crystal & symmetry & method & result \\
\hline
C9H24Ga2N2 & P2/c & r2SCAN+rVV10 & slope of E_g versus pressure 217 meV/GPa; calculated slope of E_g versus the natural logarithm of volume -2.16 eV; calculated volume deformation potential of the minimum direct band gap -2.32 eV; bulk modulus B 10.0 GPa \\
Rb2Bi2(SeO3)3F2 & Cm & r2SCAN & slope of E_g versus pressure 80.5 meV/GPa; calculated slope of E_g versus the natural logarithm of volume -3.20 eV; calculated volume deformation potential of the minimum direct band gap -2.68 eV; bulk modulus B 39.7 GPa \\
MgCdSeS & R3m & r2SCAN+rVV10 & slope of E_g versus pressure 41.9 meV/GPa; calculated slope of E_g versus the natural logarithm of volume -2.35 eV; calculated volume deformation potential of the minimum direct band gap -2.35 eV; bulk modulus B 55.9 GPa \\
difluorochloronium hexafluoroarsenate ((ClF2)(AsF6)) & C2/c & r2SCAN+rVV10 & slope of E_g versus pressure -51.9 meV/GPa; calculated slope of E_g versus the natural logarithm of volume 0.75 eV; calculated volume deformation potential of the minimum direct band gap 0.85 eV; bulk modulus B 14.4 GPa \\
AgAl5Se8 & C2 & r2SCAN & slope of E_g versus pressure 47.5 meV/GPa; calculated slope of E_g versus the natural logarithm of volume -1.96 eV; calculated volume deformation potential of the minimum direct band gap -1.96 eV; bulk modulus B 41.4 GPa \\
Ag3CuF6 & P21/c & r2SCAN & slope of E_g versus pressure -13.3 meV/GPa; calculated slope of E_g versus the natural logarithm of volume 1.00 eV; calculated volume deformation potential of the minimum direct band gap 0.47 eV; log-log slope of magnetic moment versus volume 0.21; bulk modulus B 75.0 GPa \\
ordered MgTe0.5Se0.5 & P3m1 & r2SCAN+rVV10 & slope of E_g versus pressure 59.5 meV/GPa; calculated slope of E_g versus the natural logarithm of volume -2.58 eV; calculated volume deformation potential of the minimum direct band gap -2.58 eV; bulk modulus B 43.3 GPa \\
BiOF & Pnma & r2SCAN & slope of E_g versus pressure -2.5 meV/GPa; calculated slope of E_g versus the natural logarithm of volume 0.13 eV; calculated volume deformation potential of the minimum direct band gap -0.30 eV; bulk modulus B 51.7 GPa \\
Li2Sr6Cr2ON8 & P-1 & r2SCAN & slope of E_g versus pressure 12.8 meV/GPa; calculated slope of E_g versus the natural logarithm of volume -1.01 eV; calculated volume deformation potential of the minimum direct band gap -1.05 eV; bulk modulus B 79.3 GPa \\
Sr2MnSi2O7 & P-421m & r2SCAN+U & slope of E_g versus pressure 3.2 meV/GPa; calculated slope of E_g versus the natural logarithm of volume -0.29 eV; calculated volume deformation potential of the minimum direct band gap -0.27 eV; log-log slope of magnetic moment versus volume 0.01; bulk modulus B 90.8 GPa \\
La2OS2 & Pnma & r2SCAN & slope of E_g versus pressure -39.7 meV/GPa; calculated slope of E_g versus the natural logarithm of volume 2.39 eV; calculated volume deformation potential of the minimum direct band gap 2.39 eV; bulk modulus B 60.3 GPa \\
LiGe2N3 & Cmc21 & r2SCAN & slope of E_g versus pressure 39.5 meV/GPa; calculated slope of E_g versus the natural logarithm of volume -5.34 eV; calculated volume deformation potential of the minimum direct band gap -5.34 eV; bulk modulus B 135 GPa \\
HgC12N6H8Cl2 & P-1 & r2SCAN+rVV10 & slope of E_g versus pressure -109 meV/GPa; calculated slope of E_g versus the natural logarithm of volume 1.38 eV; calculated volume deformation potential of the minimum direct band gap 1.38 eV; bulk modulus B 12.7 GPa \\
GeAsTe & Pnna & r2SCAN+rVV10 & slope of E_g versus pressure -281 meV/GPa; calculated slope of E_g versus the natural logarithm of volume 4.55 eV; calculated volume deformation potential of the minimum direct band gap 6.02 eV; bulk modulus B 16.2 GPa \\
BiN2F3 & P21/m & r2SCAN+rVV10 & slope of E_g versus pressure -271 meV/GPa; calculated slope of E_g versus the natural logarithm of volume 2.52 eV; calculated volume deformation potential of the minimum direct band gap 2.66 eV; bulk modulus B 9.3 GPa \\
C6H12ClCuNO5 & Cc & r2SCAN+rVV10 & slope of E_g versus pressure 10.4 meV/GPa; calculated slope of E_g versus the natural logarithm of volume -0.26 eV; calculated volume deformation potential of the minimum direct band gap 1.19 eV; bulk modulus B 25.1 GPa \\
C13H14O5 & P21 & r2SCAN+rVV10 & slope of E_g versus pressure -104 meV/GPa; calculated slope of E_g versus the natural logarithm of volume 1.46 eV; calculated volume deformation potential of the minimum direct band gap 1.15 eV; bulk modulus B 14.0 GPa \\
C11H16ClN5O2 & Cc & r2SCAN+rVV10 & slope of E_g versus pressure -96.2 meV/GPa; calculated slope of E_g versus the natural logarithm of volume 1.29 eV; calculated volume deformation potential of the minimum direct band gap 1.09 eV; bulk modulus B 13.4 GPa \\
Bi3SbTe6 & P21/m & r2SCAN+rVV10 & slope of E_g versus pressure 25.2 meV/GPa; calculated slope of E_g versus the natural logarithm of volume -0.65 eV; calculated volume deformation potential of the minimum direct band gap -0.19 eV; bulk modulus B 25.6 GPa \\
CdIn4As4S & R3m & r2SCAN+rVV10 & slope of E_g versus pressure 66.9 meV/GPa; calculated slope of E_g versus the natural logarithm of volume -4.01 eV; calculated volume deformation potential of the minimum direct band gap -4.01 eV; bulk modulus B 60.0 GPa \\
Sn5O6 & P21/c & r2SCAN+rVV10 & slope of E_g versus pressure -214 meV/GPa; calculated slope of E_g versus the natural logarithm of volume 5.95 eV; calculated volume deformation potential of the minimum direct band gap 4.44 eV; bulk modulus B 27.7 GPa \\
CdCo(AsO4)(OH) & Pnma & r2SCAN+U & slope of E_g versus pressure -22.2 meV/GPa; calculated slope of E_g versus the natural logarithm of volume 2.07 eV; calculated volume deformation potential of the minimum direct band gap 2.02 eV; log-log slope of magnetic moment versus volume 0.00; bulk modulus B 93.2 GPa \\